Simulation summary

We ran DFT (r2SCAN) on high-temperature clinoenstatite (MgSiO3) (space group C2/c) and found that its unit cell volume (Z = 8) is 430.4 Å³.

When Co$_{2}$AuCuSn$_{4}$ (space group P$\bar{3}$m1) is calculated with DFT (r2SCAN), the unit cell volume (Z = 1) is 147.3 Å³.

When Hf$_{2}$TiSe$_{6}$ (space group C2/m) is calculated with rVV10, the unit cell volume is 445.5 Å³, the number of atoms in the cell is 18 and the volume per atom is 24.75 Å³.

We ran DFT (r2SCAN) on RuSb12O20 (space group I23) and found that its unit cell volume is 1001 Å³ and its number of formula units Z is 2.

We ran HSE06+D3 on P (space group R-3m) and found that its unit cell volume (hexagonal axes) is 684.6 Å³ and its number of atoms in the cell is 24.

We ran DFT (r2SCAN) on Mg$_{3}$ZnS$_{2}$Se$_{2}$ (space group R3m) and found that its unit cell volume (hexagonal axes) is 566.2 Å³ and its number of formula units Z is 3.

We ran r²SCAN+U on monoclinic lanthanum nickel manganite and found that its unit cell volume (Z = 2) is 233.6 Å³.

When Mn$_{16}$Rh$_{15}$AgSi$_{16}$ (space group Cm) is calculated with DFT (PBEsol), the unit cell volume is 1271 Å³, the number of atoms in the cell is 96 and the volume per atom is 13.24 Å³.

When WNbCN (space group R3m) is calculated with vdW-DF, the unit cell volume (hexagonal axes) is 135.7 Å³ and the number of formula units Z is 3.

When Sr$_{2}$CoSe$_{4}$ (space group P2$_{1}$/c) is calculated with DFT (r2SCAN), the unit cell volume (28 atoms) is 725.8 Å³ and the volume per atom is 25.92 Å³.

When KNaPd$_{2}$P$_{4}$ (space group P$\bar{1}$) is calculated with DFT (r2SCAN), the unit cell volume is 295.2 Å³ and the number of formula units Z is 2.

When Sr$_{2}$Fe$_{2}$BiPN (space group Cm) is calculated with PET-OMat-S (machine-learned potential), the unit cell volume is 289.2 Å³, the number of atoms in the cell is 14 and the volume per atom is 20.66 Å³.

When In$_{4}$TeSe$_{2}$S (space group Cm) is calculated with DFT (PBEsol), the unit cell volume is 430.2 Å³ and the number of formula units Z is 2.

We ran PET-OMAD-S (machine-learned potential) on Ba2CaAs2 (space group Ibam) and found that its unit cell volume is 694.3 Å³ and its number of formula units Z is 4.

We ran DFT (PBE) on Sn$_{2}$ZrTiO$_{6}$ (space group P4/mmm) and found that its unit cell volume is 134.8 Å³ and its number of formula units Z is 1.

We ran DFT (r2SCAN) on CaLu$_{2}$Rh$_{2}$GeSi$_{2}$ (space group Cmcm) and found that its unit cell volume (Z = 4) is 614.7 Å³ and its volume per atom is 19.21 Å³.